Calculated properties

| compound | symmetry | case | functional | remark | result |
|---|---|---|---|---|---|
| film of TaN (112̄0) (P6̄2m) on Ba₂ZrO₄ (001) | - | - | r2SCAN+rVV10 with HSE06 band edges | this method failed a lab check: a barrier's change between two metals on one substrate | n-SBH 3.66 eV; p-SBH 0.947 eV |
| hexagonal EuCuP | P6₃/mmc | - | r2SCAN | - | net spin moment 2.34 μB/atom |
| rhombohedral BaSrTeS | R3m | - | r2SCAN+rVV10 | - | modulus of rigidity (G) 24.5 GPa; E 61.3 GPa; transverse contraction ratio 0.25; theoretical density 4.61 g/cc; bulk modulus (K) 40.9 GPa; AU 0.89 |
| cubic ZrNi₄Zn | F4̄3m | - | r2SCAN | - | plasma frequency 2.93 eV; square root of the mean-square Fermi velocity 2.70 ×10⁵ m/s; resistivity–mean free path product (ρλ) 16.6 ×10⁻¹⁶ Ω m² |
| orthorhombic Ga₄AlSb₂As₃ | Imm2 | - | PET-MAD-S 1.6 (machine-learned potential) | - | average volume per atom 25.2 Å³/atom |
| tetragonal K₂AlTlTe₄ | I4̄2m | - | HSE06 | - | max. Γ phonon freq. (computed cell) 300.9 cm-1; alloy formation enthalpy from the I4/mcm parent compounds KTlTe₂ and KAlTe₂ 5.041 meV/atom |
| hexagonal SrPd₆Si₄ | P6̄m2 | - | r2SCAN | - | imaginary part of the interband dielectric function at 0.5 eV 59; imaginary part of the interband dielectric function at 0.75 eV 45; imaginary part of the interband dielectric function at 1 eV 45; imaginary part of the interband dielectric function at 1.25 eV 37; imaginary part of the interband dielectric function at 1.5 eV 20; imaginary part of the interband dielectric function at 2 eV 11 |
| GaAs | - | oxygen–silicon complex (O_As–Si_As) | HSE06 | the host may rearrange around O_As–Si_As(-2); the host may rearrange around O_As(-1) | Eb for n-type limit, EF = Ec (positive if bound) -0.11 eV |
| LaCo | P63/mmc | - | MACE-MPA-0 (machine-learned potential) | - | average volume per atom 22.4 Å³/atom |
| cubic AlNb₄Te₄Se₄ | F4̄3m | - | r2SCAN+rVV10 | - | modulus of rigidity (G) 23.2 GPa; E 61.7 GPa; transverse contraction ratio 0.33; theoretical density 6.15 g/cc; bulk modulus (K) 60.6 GPa; AU 0.01 |
| orthorhombic RhPt₃Ga₂ | Pmc2₁ | - | r2SCAN | - | width of the hyperbolic region 0.00 eV; mean imaginary part of the interband dielectric function from 800 to 2500 nm 45 |
| sørensenite (Na₄Be₂SnSi₆O₁₈·2H₂O) | - | - | r2SCAN shifted to the HSE06 gap | - | photon energy at which the direct absorption coefficient reaches 1 μm⁻¹ 6.80 eV; calculated E_onset − Eg 0.65 eV; photon energy at which the direct absorption coefficient reaches 10 μm⁻¹ 7.72 eV; α_dir(589 nm) 0.00 per μm; ideal solar cell efficiency for a 0.5 μm thick absorber with direct absorption only 0.0 % |
| hexagonal LaNi₂Al₃ | P6/mmm | - | r2SCAN | - | theoretical density 5.54 g/cc; energy relative to competing phases 61 meV/atom; crystal binding energy relative to isolated atoms 4.60 eV/atom; density of states at the Fermi level 0.60 per eV per atom |
| Be (0001)–LaOCl (001) (matlockite structure) interface | - | - | r2SCAN+rVV10 | this method failed a lab check: a work of adhesion's change between two substrates | interfacial work of separation 0.230 J/m2; metal–substrate work of adhesion Wa (not exceeding 2σ_metal) 0.230 J/m2; wetting angle 152 degrees |
| CaRu2Al2B | P4/mmm | - | r2SCAN | - | imaginary part of the interband dielectric function at 0.5 eV 26; imaginary part of the interband dielectric function at 0.75 eV 22; imaginary part of the interband dielectric function at 1 eV 20; imaginary part of the interband dielectric function at 1.25 eV 16; imaginary part of the interband dielectric function at 1.5 eV 11; imaginary part of the interband dielectric function at 2 eV 9.6 |
| RhSbAs | P21/c | Se on As's site | r2SCAN with HSE06 band edges | further charges may be stable | (0/1+) donor level above the valence band 0.58 eV; (0/1+) donor level below the conduction band 0.01 eV |